- orthorhombic Ca4 Ga3 Pt1 (space group Pmm2): r2SCAN unscreened Drude plasma energy 3.46 eV, minimum Drude plasma frequency over polarization directions 1.85 eV, energy of the lowest plasmon mode 11.14 eV, plasmonic FOM (−Re ε/Im ε) at 633 nm 0.39, solar-weighted absorptance of an optically thick sample 41 %, visible light transmission (VLT) through a 10 nm film 40 %
- rhombohedral Pd5 Zn1 (space group R32): r2SCAN unscreened Drude plasma energy 4.35 eV, minimum Drude plasma frequency over polarization directions 3.90 eV, plasmonic FOM (−Re ε/Im ε) at 633 nm 0.41, solar-weighted absorptance of an optically thick sample 34 %, visible light transmission (VLT) through a 10 nm film 24 %, bandwidth of hyperbolic dispersion 0.00 eV
- cubic Rh1 Si1 V6 (space group Pm3̄): r2SCAN unscreened Drude plasma energy 3.05 eV, energy of the lowest plasmon mode 17.60 eV, plasmonic FOM (−Re ε/Im ε) at 633 nm 0.36, solar-weighted absorptance of an optically thick sample 33 %, visible light transmission (VLT) through a 10 nm film 13 %, absorptive part ε_2 of the interband dielectric function averaged from 800 to 2500 nm 63
- tetragonal Al6 Co1 La1 (space group P4/mmm): r2SCAN unscreened Drude plasma energy 4.28 eV, minimum Drude plasma frequency over polarization directions 3.51 eV, energy of the lowest plasmon mode 14.57 eV, solar-weighted absorptance of an optically thick sample 41 %, visible light transmission (VLT) through a 10 nm film 19 %, bandwidth of hyperbolic dispersion 0.00 eV
- rhombohedral Ba1 Bi2 Zr1 (space group R3̄m): r2SCAN+rVV10 unscreened Drude plasma energy 2.24 eV, minimum Drude plasma frequency over polarization directions 1.94 eV, energy of the lowest plasmon mode 11.63 eV, solar-weighted absorptance of an optically thick sample 56 %, visible light transmission (VLT) through a 10 nm film 38 %, bandwidth of hyperbolic dispersion 0.00 eV
- trigonal Ca1 Cu2 Sc1 Si2 (space group P3̄m1): r2SCAN unscreened Drude plasma energy 3.62 eV, minimum Drude plasma frequency over polarization directions 3.03 eV, energy of the lowest plasmon mode 14.78 eV, solar-weighted absorptance of an optically thick sample 51 %, visible light transmission (VLT) through a 10 nm film 26 %, bandwidth of hyperbolic dispersion 0.12 eV
- cubic Ga1 Hf1 Ni1 Pt1 (space group F4̄3m): r2SCAN unscreened Drude plasma energy 4.67 eV, energy of the lowest plasmon mode 14.59 eV, solar-weighted absorptance of an optically thick sample 46 %, visible light transmission (VLT) through a 10 nm film 31 %, absorptive part ε_2 of the interband dielectric function averaged from 800 to 2500 nm 30
- hexagonal N2 P1 Si1 Ti4 (space group P6̄m2): r2SCAN unscreened Drude plasma energy 3.89 eV, minimum Drude plasma frequency over polarization directions 2.85 eV, energy of the lowest plasmon mode 16.39 eV, plasmonic FOM (−Re ε/Im ε) at 633 nm 0.07, solar-weighted absorptance of an optically thick sample 40 %, visible light transmission (VLT) through a 10 nm film 19 %